DFT results

We ran DFT-r2SCAN on Mg5PdPt4 [P4/mmm, tetragonal] and found that its mean Bader charge (Mg) is 1.62 e, its mean Bader charge (Pd) is -1.46 e and its mean Bader charge (Pt) is -1.66 e.
When HgVSbCl6 [P312, trigonal] is calculated with r2SCAN+U+rVV10, the mean Bader charge (Hg) is 0.06 e, the mean Bader charge (V) is 1.75 e, the mean Bader charge (Sb) is 1.71 e and the mean Bader charge (Cl) is -0.59 e.
We ran DFT-r2SCAN on MgAg2Zn6 [Immm] and found that its mean Bader charge (Mg) is 1.56 e, its mean Bader charge (Ag) is -0.25 e and its mean Bader charge (Zn) is -0.18 e.
We ran r2SCAN+rVV10 on SbCl3F2 [I-4, tetragonal] and found that its mean Bader charge (Sb) is 2.79 e, its mean Bader charge (Cl) is -0.45 e and its mean Bader charge (F) is -0.72 e.
We ran DFT-r2SCAN on TiTa2Te4 [C2/m] and found that its mean Bader charge (Ti) is 1.30 e, its mean Bader charge (Ta) is 1.06 e and its mean Bader charge (Te) is -0.86 e.
When C8H12MnN10O2 [Cc, monoclinic] is calculated with r2SCAN+rVV10, the mean Bader charge (Mn) is 1.56 e, the mean Bader charge (C) is 0.76 e, the mean Bader charge (O) is -1.27 e, the mean Bader charge (N) is -0.66 e and the mean Bader charge (H) is 0.12 e.
When Ta3Nb4W4 [C2/m, monoclinic] is calculated with DFT-r2SCAN, the mean Bader charge (Ta) is 0.27 e, the mean Bader charge (Nb) is 0.43 e and the mean Bader charge (W) is -0.63 e.
When Fe4Al11 [P-1] is calculated with DFT-r2SCAN, the mean Bader charge (Fe) is -3.62 e and the mean Bader charge (Al) is 1.32 e.
When PuBr4 [C2/m, monoclinic] is calculated with r2SCAN+rVV10, the mean Bader charge (Pu) is 2.06 e and the mean Bader charge (Br) is -0.52 e.
When YNi2Ga3 [Cmcm, orthorhombic] is calculated with DFT-r2SCAN, the mean Bader charge (Y) is 1.63 e, the mean Bader charge (Ni) is -0.55 e and the mean Bader charge (Ga) is -0.18 e.
We ran DFT-r2SCAN on Nb10Si6C [P-31m] and found that its mean Bader charge (Nb) is 0.95 e, its mean Bader charge (Si) is -1.28 e and its mean Bader charge (C) is -1.80 e.
We ran r2SCAN+rVV10 on KSn2I6 [C2/m] and found that its mean Bader charge (K) is 0.85 e, its mean Bader charge (Sn) is 1.00 e and its mean Bader charge (I) is -0.47 e.
We ran DFT-r2SCAN on NbV2Al [P4/mmm, tetragonal] and found that its mean Bader charge (Nb) is -0.12 e, its mean Bader charge (V) is 0.18 e and its mean Bader charge (Al) is -0.24 e.
When HfTaB2 [Amm2, orthorhombic] is calculated with DFT-r2SCAN, the mean Bader charge (Hf) is 1.50 e, the mean Bader charge (Ta) is 0.90 e and the mean Bader charge (B) is -1.20 e.
When Sr2SeBr2 [R-3m, rhombohedral] is calculated with r2SCAN+rVV10, the mean Bader charge (Sr) is 1.55 e, the mean Bader charge (Se) is -1.50 e and the mean Bader charge (Br) is -0.79 e.
When Ta4CoB [P4/mcc, tetragonal] is calculated with DFT-r2SCAN, the mean Bader charge (Ta) is 0.70 e, the mean Bader charge (Co) is -1.26 e and the mean Bader charge (B) is -1.55 e.
When YPdCuSi2 [I-4m2, tetragonal] is calculated with DFT-r2SCAN, the mean Bader charge (Y) is 1.74 e, the mean Bader charge (Pd) is -0.99 e, the mean Bader charge (Cu) is -0.20 e and the mean Bader charge (Si) is -0.27 e.
We ran r2SCAN+U on Gd2Mo2O7 [I41/a] and found that its mean Bader charge (Gd) is 2.19 e, its mean Bader charge (Mo) is 2.37 e and its mean Bader charge (O) is -1.30 e.
We ran r2SCAN+U+rVV10 on Li2MnBr6 [P-31m] and found that its mean Bader charge (Li) is 0.90 e, its mean Bader charge (Mn) is 1.44 e and its mean Bader charge (Br) is -0.54 e.
When ordered Cs1.5Rb0.5MgBr4 [P-3m1, trigonal] is calculated with r2SCAN+rVV10, the mean Bader charge (Cs) is 0.88 e, the mean Bader charge (Rb) is 0.82 e, the mean Bader charge (Mg) is 1.69 e and the mean Bader charge (Br) is -0.85 e.
We ran DFT-r2SCAN on Zr2Pt4Al3 [Cmce, orthorhombic] and found that its mean Bader charge (Zr) is 1.80 e, its mean Bader charge (Pt) is -2.40 e and its mean Bader charge (Al) is 2.01 e.
When ZrPd2Pt5 [I4/mmm, tetragonal] is calculated with DFT-r2SCAN, the mean Bader charge (Zr) is 1.96 e, the mean Bader charge (Pd) is 0.07 e and the mean Bader charge (Pt) is -0.42 e.
When C12H12N2O6 [P-1, triclinic] is calculated with r2SCAN+rVV10, the mean Bader charge (C) is 0.58 e, the mean Bader charge (H) is 0.27 e, the mean Bader charge (O) is -1.24 e and the mean Bader charge (N) is -1.37 e.
We ran DFT-r2SCAN on BiNiSe [Pmn21] and found that its mean Bader charge (Bi) is 0.49 e, its mean Bader charge (Ni) is 0.12 e and its mean Bader charge (Se) is -0.61 e.